Computed values

[r2SCAN's bands fitted to HSE06's (with spin-orbit coupling)] B2O3 (Cmcm): energy gap E_g of the band structure used, at the HSE06+SOC level = 7.33 eV